First-principles data

| compound | space group | theory | calculated least direct gap [eV] |
|---|---|---|---|
| C8H7Co2O6P | Cc, #9 | HSE06 | 3.90 |